tetragonal WO₃ (P4/nmm); rev-vdW-DF2; unit cell volume: 113.2 Å³; number of atoms in the cell: 8
tetragonal Cr₅B₃ (I4/mcm); vdW-DF2; unit cell volume (32 atoms): 306.6 Å³
tetragonal ZnAl (P4/nmm); r2SCAN; unit cell volume (4 atoms): 60.60 Å³; volume per atom: 15.15 Å³
rhombohedral MgHfP₂ (R3̄m); HISS; unit cell volume (hexagonal axes): 224.2 Å³; number of formula units Z: 3
WMo2Si6 (C222); TPSS; unit cell volume (Z = 2): 239.5 Å³; volume per atom: 13.31 Å³
hexagonal diamond Sn (P6₃/mmc); GFN1-xTB (tight binding); unit cell volume (4 atoms): 138.1 Å³
orthorhombic GeS; rev-vdW-DF2; unit cell volume: 166.5 Å³; number of atoms in the cell: 8
orthorhombic CaPbTi₂O₆ (Amm2); PBEsol; unit cell volume: 238.3 Å³; number of formula units Z: 2
monoclinic PtNi₂Cu₃ (Cm); PBEsol; unit cell volume: 140.4 Å³; number of atoms in the cell: 12
rhombohedral SrAg₄Bi₂ (R3̄m); revPBE; unit cell volume (hexagonal axes): 552.2 Å³; number of formula units Z: 3; volume per atom: 26.30 Å³
Li3Ni3OF7 (R3m); r²SCAN+U; unit cell volume (hexagonal axes, 42 atoms): 439.7 Å³; volume per atom: 10.47 Å³
MgS (P42/mnm); PBEsol; unit cell volume (Z = 4): 188.1 Å³; volume per atom: 23.51 Å³
rhombohedral As₂S₂Se (R3̄m); PET-MAD-S 1.6+D3(BJ) (machine-learned potential); unit cell volume (hexagonal axes): 317.1 Å³; number of atoms in the cell: 15
cubic SrCaAuBi (F4̄3m); r2SCAN; unit cell volume (16 atoms): 470.9 Å³; volume per atom: 29.43 Å³
trigonal Ga₂CO (P3m1); PET-MAD-S 1.6 (machine-learned potential); unit cell volume (Z = 1): 49.38 Å³
TaMnNi6 (P4/mmm); PBEsol; unit cell volume: 91.17 Å³; number of atoms in the cell: 8
monoclinic Hf₂Zr₂VN₅ (C2/m); PBEsol; unit cell volume: 221.4 Å³; number of atoms in the cell: 20
rhombohedral Ga₄SeS₃ (R3m); r2SCAN; unit cell volume (hexagonal axes): 1121 Å³; number of formula units Z: 6; volume per atom: 23.35 Å³
tetragonal SrLa₂Te₂F₄ (I4/mmm); vdW-DF2; unit cell volume (Z = 2): 412.0 Å³; volume per atom: 22.89 Å³
hexagonal TaGeSe₂ (P6̄m2); LAK; unit cell volume: 93.30 Å³; number of formula units Z: 1
rhombohedral ordered AlSb₀.₅P₀.₅ (R3m); r2SCAN; unit cell volume (hexagonal axes, 12 atoms): 297.0 Å³
cubic Zr₆PtCu (Pm3̄); r2SCAN; unit cell volume: 161.2 Å³; number of atoms in the cell: 8
Cr3Si-type Nb₃Si; MACE-MPA-0 (machine-learned potential); unit cell volume: 134.5 Å³; number of formula units Z: 2
tetragonal K₂MgCl₂Br₂ (I4/mmm); SCAN; unit cell volume: 397.5 Å³; number of atoms in the cell: 14